First-principles data

GGA-PBEsol run on VTi3CN (Imm2, no. 44) finished: volume of the conventional unit cell (12 atoms) = 146.0 Å³
HSE03 run on Ge9Si (I-4) finished: conventional cell volume = 454.8 Å³, number of formula units Z = 2
PET-OMat-S (machine-learned potential) run on TaRuCoPt (P2/m) finished: cell volume (Z = 1) = 56.96 Å³
r2SCAN+U run on copper molybdenum oxide (Cu3MoO6) (Ia-3, no. 206) finished: cell volume (Z = 8) = 865.6 Å³
r2SCAN0 run on chalcopyrite GaAgTe2 finished: cell volume = 485.2 Å³, number of formula units Z = 4, volume per atom = 30.32 Å³
r2SCAN+rVV10 run on Cu2GeTe3 (Cc, no. 9) finished: conventional cell volume (24 atoms) = 633.1 Å³
r2SCAN meta-GGA run on Rb2SrO4 (I-42d, no. 122) finished: volume of the conventional unit cell (Z = 4) = 531.7 Å³
r2SCAN+U run on copper vanadium oxide (CuVO3) (R3c, no. 161) finished: unit cell volume (hexagonal axes) = 294.0 Å³, number of formula units Z = 6
r2SCAN meta-GGA run on CsCl-type MgPd (Pm-3m, no. 221) finished: cell volume V (2 atoms) = 31.46 Å³, volume per atom = 15.73 Å³
GGA-PBEsol run on Sc4As3Te (R-3m) finished: unit cell volume (hexagonal axes) = 1002 Å³, number of atoms in the cell = 48
r2SCAN+rVV10 run on lanthanum niobium rhenium nitride (La2NbReN6) (R3, no. 146) finished: volume of the unit cell (hexagonal axes) = 390.6 Å³, number of atoms in the cell = 30, volume per atom = 13.02 Å³
HSE06 hybrid DFT run on CdCu2GeSe2Te2 (C2, no. 5) finished: volume of the conventional unit cell = 415.8 Å³, number of atoms in the cell = 16, volume per atom = 25.99 Å³
r2SCAN meta-GGA run on intermetallic CaCuSn (Imm2, no. 44) finished: volume of the conventional unit cell = 796.7 Å³, number of atoms in the cell = 36
GGA-PBEsol run on Sc2GaBN4 (P3m1, no. 156) finished: volume of the conventional unit cell = 91.60 Å³, number of atoms in the cell = 8, volume per atom = 11.45 Å³
r2SCAN meta-GGA run on intermetallic CuAl (C2/m, no. 12) finished: volume of the unit cell (8 atoms) = 104.7 Å³
MACE-MPA-0 (machine-learned potential) run on indium tin oxide (In4SnO8) (C2/m, no. 12) finished: volume of the unit cell = 390.8 Å³, number of atoms in the cell = 26